Computed values

Calculations on V_Be in wurtzite beryllium monoxide (P63mc) with HSE06 hybrid DFT (remark: shallow levels aren't counted) yield a most positive stable net charge of 1 e and a minimum stable charge of -2 e.
Calculations on V2Pt3Zn (P4/mmm) with WC yield a density of states within about 0.2 eV of the Fermi energy of 0.610 states/eV per atom.
With r²SCAN+SOC, we obtain for Hf4Co (I4/m) a spin magnetisation of 0.17 T.
With r2SCAN meta-GGA, we obtain for Mo2Fe (I4/mcm) a width of the magnon spectrum of 273 meV.